DFT results

B2 Ni1 Ta1 (space group Pnma) / r2SCAN / volume of the conventional unit cell (Z = 4): 151.5 Å³
2H-MoTe2 (space group P63/mmc) / LDA / volume of the conventional unit cell: 144.6 Å³ / number of atoms in the cell: 6
C2 Mg1 N4 Sn1 (space group R$\bar{3}$m) / PBEsol / volume of the conventional unit cell (hexagonal axes): 316.3 Å³ / number of atoms in the cell: 24
La4InSbSe2 (space group P2/m) / PBEsol / volume of the conventional unit cell (8 atoms): 243.7 Å³
C1 Hf3 N4 V2 (space group R$\bar{3}$m) / PET-OMat-S (machine-learned potential) / volume of the conventional unit cell (hexagonal axes, 30 atoms): 320.3 Å³
Al1 Ga1 N2 (space group Cm) / PET-MAD-S 1.6 (machine-learned potential) / volume of the conventional unit cell: 261.6 Å³ / number of formula units Z: 6 / volume per atom: 10.90 Å³
ditantalum pentoxide (Ta$_{2}$O$_{5}$) (space group Pmm2) / MACE-MPA-0+D3(BJ) (machine-learned potential) (remark: doubtful) / volume of the conventional unit cell (14 atoms): 176.5 Å³
Bi2 S2 Se1 (space group Pnma) / r2SCAN / volume of the conventional unit cell: 542.0 Å³ / number of formula units Z: 4